SnSrSiS4(0 1 1) surface (P2_1/m), top layer SnS2, then SrS, from the bulk band edges; DFT (r2SCAN); CBM depth below vacuum: 3.44 eV
ThTe2 (Pnma); r²SCAN+rVV10; compression modulus: 69 GPa
Pt(110)/CaI2(0001) interface; r²SCAN+rVV10 with HSE06 band edges (remark: this method failed a lab check: a barrier's change between two metals on one substrate); Schottky barrier height for electrons: 1.81 eV; Schottky barrier height for holes: 2.47 eV
corundum (Al2O3), N_O-Ga_Al pair; DFT (r2SCAN); pairing energy (isolated defects minus complex) for (Ga_Al–N_O)^{+3} formed from Ga_Al^{0} + N_O^{+3}: 0.21 eV; pairing energy (isolated defects minus complex) for (Ga_Al–N_O)^{+2} formed from Ga_Al^{0} + N_O^{+2}: 0.21 eV; pairing energy (isolated defects minus complex) for (Ga_Al–N_O)^{+1} formed from Ga_Al^{0} + N_O^{+1}: 0.17 eV; pairing energy (isolated defects minus complex) for (Ga_Al–N_O)^{0} formed from Ga_Al^{0} + N_O^{0}: 0.12 eV; pairing energy (isolated defects minus complex) for (Ga_Al–N_O)^{-1} formed from Ga_Al^{0} + N_O^{-1}: 0.34 eV
CrBiS2 (C2/m); DFT (r2SCAN); V/N: 21.9 Å^3/atom
NaRb2TlF6 (R-3); DFT (r2SCAN); orientationally averaged electronic relative permittivity ε_r,∞: 2.194; n_∞ (orientational average): 1.481; signed birefringence (n_ε − n_ω): -0.001
ZnSe(100) on top of ZnSb(100); r²SCAN+rVV10 with HSE06 band edges; VBM of ZnSe relative to ZnSb: -1.33 eV
Cu6La2Ba4O13 (Fmmm); DFT (r2SCAN); electron density-of-states effective mass: 1.2 m0; effective density of states for electrons at T = 300 K: 3.3e+19 cm⁻³; E(next same-spin CB) − E(lowest CB): 0.01 eV; hole eff. mass: 1.1 m0; hole density-of-states effective mass: 3.0 m0; VB effective density of states at 300 K: 1.3e+20 cm⁻³
Rh2SrBaO6 (P3m1), ε_biax = +3.6% in the (0001) plane; PBEsol+DMFT; max. long-lived d moment (PM state): 0.306 Bohr magnetons; largest equal-time local magnetic moment of any d shell: 1.381 Bohr magnetons; ratio of the quasiparticle effective mass to the band mass: 1.222
CdZn2BeTe4 (P-42m); GW (G₀W₀@r²SCAN); computed lowest direct band-gap energy E_dir: 2.524 eV
Ag(110) on top of TlInSe2(100), coincidence cell 4; r²SCAN+rVV10 (remark: this method failed a lab check: work of separation); work of separation per unit area: 0.723 J m-2
C10H7F2N3O (P-1); r²SCAN+rVV10; mean Bader atomic volume of carbon: 9.2 Å3; mean Bader atomic volume of hydrogen: 5.7 Å3; mean Bader atomic volume of oxygen: 17.3 Å3; mean Bader atomic volume of nitrogen: 13.9 Å3; mean Bader atomic volume of fluorine: 15.1 Å3